First-principles data

compound & symmetry & theory & result \\
\hline
cubic Ca1 Cl6 Cs2 Sr1 & No. 225 & LDA & volume of the unit cell 1244 Å³; number of formula units Z 4 \\
monoclinic Ba2 C2 Cl1 & No. 15 & r²SCAN & cell volume V (20 atoms) 529.6 Å³; volume per atom 26.48 Å³ \\
trigonal B2 F1 K1 O3 & No. 150 & r²SCAN & unit cell volume (Z = 2) 160.6 Å³ \\
monoclinic Ge1 O8 Pb2 Si1 & No. 6 & AM05 & unit cell volume 138.9 Å³; number of formula units Z 1 \\
HfZr3N4 & Pmmm & PBEsol & unit-cell volume 93.52 Å³; number of atoms in the cell 8; volume per atom 11.69 Å³ \\
Ta2NbN3 & Imm2 & PET-MAD-S 1.6 (machine-learned potential) & volume of the unit cell 258.8 Å³; number of atoms in the cell 24 \\
ZnRh2O4 spinel & - & r2SCAN+D3(BJ)-ATM & cell volume V (Z = 8) 615.2 Å³ \\
orthorhombic Al5 As4 P1 & No. 44 & r²SCAN & cell volume V 447.2 Å³; number of formula units Z 2; volume per atom 22.36 Å³ \\